Simulation summary

| Compound | Space group | Method | Remark | Result |
|---|---|---|---|---|
| CsKLiP | R3m | r²SCAN+rVV10 | doubtful: it relaxed to a cell whose proportions differ from the given one's by over 8% | unit cell volume (hexagonal axes) 405.9 Å³; number of atoms in the cell 12 |
| LaLiIn5 | P4/mmm | PBEsol | - | unit cell volume (Z = 1) 171.4 Å³; volume per atom 24.49 Å³ |